r2SCAN meta-GGA gives WRh2Pt4 (C2/m) an intraband plasma frequency of 4.14 eV, a root mean square (RMS) electron velocity on the Fermi surface of 3.56 ×10⁵ m/s, a resistivity–mean free path product (ρλ) of 11.4 ×10⁻¹⁶ Ω m², a minimum plasma frequency of 3.80 eV, a max. plasma freq. of 4.45 eV and a figure of merit ρλ along the optimal transport axis of 10.1 ×10⁻¹⁶ Ω m². r2SCAN meta-GGA gives Ga3Al2PAs4 (R3m) (-0.8% [11-20] uniaxial strain) (remark: without LO-TO splitting) a maximum zone-center phonon frequency (no LO-TO splitting) of 387 cm^-1. DFT (PBEsol) predicts that NaAgTe (Cmme) has a bulk elastic modulus of 18 GPa. r2SCAN meta-GGA gives Sc3RhGa5 (P-62m) a heat of formation of -0.8 eV per atom. r2SCAN meta-GGA predicts that LaZn2AsN (Cmcm) has a L* value of 68, an a* value of 3, a CIELAB yellow-blue coordinate b* of 0.00 and a chroma in the CIE L*a*b* colour space of 3. r2SCAN meta-GGA predicts that terlinguaite (Hg2OCl) (T = 300 K) has a phonon frequency below which 50% of the heat is carried for a grain size of 100 nm of 30 cm^-1 and a phonon frequency below which 90% of the heat is carried for a grain size of 100 nm of 133 cm^-1. r2SCAN meta-GGA gives V6W5Cr (Immm) a density of states at the Fermi level of 0.76 per eV per atom. HSE06 with spin–orbit coupling predicts that the Si1−xGex (x = 0.90625)/ZnxCd1−xS (x = 0.6875) interface grown on Ge(110) (remark: this method failed a lab check: barrier for electrons) has an Ec(Zn0.6875Cd0.3125S) - Ec(Si0.09375Ge0.90625) of -0.162 eV.